Calculated properties

bismuth indium telluride (Bi3InTe6) [Cm], Zr on the Bi site (site 3 of 3), 1/9 substitution / LDA (remark: doubtful: it includes the strain energy of another functional's geometry) / energy of substitution -1.1 eV
Li7TaO6 [R3], Co substituting for Li (site 1 of 3), 1 in 14 / PBEsol / energy of substitution 4.3 eV